{"formula": "La₂NiRh₃Si₄", "sg": "P-4m2, tetragonal", "xc": "r2SCAN", "resistivity–mean free path product along the worst axis [×10⁻¹⁶ Ω m²]": 46.8}
{"formula": "Fe₅AsN₄", "sg": "P-3m1, trigonal", "xc": "r2SCAN+rVV10", "crystallographic density Dx [g/cm³]": 5.75, "energy relative to competing phases [meV atom⁻¹]": 156, "crystal binding energy relative to isolated atoms [eV atom⁻¹]": 4.71, "DOS at the Fermi level [per eV per atom]": 0.34}
{"formula": "Mg2ScUO6", "sg": "R3", "xc": "r2SCAN+U shifted to the HSE06 gap", "long-wavelength index of refraction": 1.97, "ε∞": 3.88, "n(589 nm)": 2.01, "long-wavelength birefringence": 0.005, "Δn(589 nm)": 0.004, "Abbe's number": 35}
{"formula": "(NS₂)(AsF₆)", "sg": "C2/m, monoclinic", "xc": "HSE06", "theoretical E_gap [eV]": 3.34}
{"formula": "Ba₄PuRu₃O₁₂", "sg": "R-3m, rhombohedral", "xc": "r2SCAN+U", "μ_Pu [μB]": 3.43}
{"formula": "Hf₃Zr₃CoBi₂", "sg": "P-62m, hexagonal", "case": "(0001) biaxial strain, ε = +1%", "xc": "WC", "density of electronic states g(E) within roughly 0.2 eV on either side of the Fermi level [states/eV per atom]": 0.747}
{"formula": "La₃Ga₂Se₇", "sg": "P2₁, monoclinic", "xc": "r2SCAN+rVV10", "atomic volume [Å³/atom]": 26.2}
{"formula": "NbPd₉Al₂", "sg": "P4/mmm, tetragonal", "xc": "r2SCAN", "real relative permittivity (n² − k²) at 633 nm": 0.73, "Im(ε) at 633 nm": 43}
{"formula": "ZnAl₂GeAs₄", "sg": "P-42m, tetragonal", "case": "(101) surface plane", "xc": "r2SCAN", "surface energy per unit area [J/m²]": 0.81}
{"formula": "ScMg₂Rh₃", "sg": "P-3m1, trigonal", "xc": "r2SCAN", "free-carrier plasma frequency [eV]": 6.0, "root mean square electron velocity on the Fermi surface [×10⁶ m/s]": 0.73, "total DOS at the Fermi level (both spins) [per eV per atom]": 0.40, "λ": 0.13, "electron-phonon coupling parameter for transport": 0.14, "energy below which phonons contribute 50% of the transport coupling constant λtr [meV]": 16}
{"formula": "LaPtCu", "sg": "P6₃/mmc, hexagonal", "xc": "r2SCAN", "resistivity–mean free path product along the worst axis [×10⁻¹⁶ Ω m²]": 17.9}
{"formula": "Mo5SiP2", "sg": "Immm", "xc": "r2SCAN", "absorption cross section per unit volume of a small sphere in water from 400 to 700 nm [μm²/μm³]": 9.2, "absorption cross section per unit volume of a small sphere in water from 700 to 1350 nm [μm²/μm³]": 5.1}
{"formula": "antiperovskite Mn₃AgN", "case": "(111) surface plane, outermost layer half a plane of N, subsurface Mn₃Ag", "xc": "r2SCAN", "direction-averaged surface stress (tensile positive) [N/m]": -0.1}
{"formula": "Sc₃SbSe₂", "sg": "C2/c, monoclinic", "xc": "r2SCAN+rVV10", "shear modulus of elasticity [GPa]": 47, "elastic modulus [GPa]": 119}
{"formula": "Zr₅SnSb₂", "sg": "I4/mcm, tetragonal", "xc": "r2SCAN", "theoretical E_gap [eV]": 0.00}
{"formula": "AgBiSeF₂", "sg": "Cmcm, orthorhombic", "xc": "r2SCAN", "electron density-of-states effective mass [m_0]": 0.54, "effective density of states for electrons at T = 300 K [per cm³]": 9.8e+18, "E_CB2 − E_CB1 [eV]": 0.18, "effective mass (holes) [m_0]": 0.62, "mdh* [m_0]": 0.83, "VB effective density of states at 300 K [per cm³]": 1.9e+19}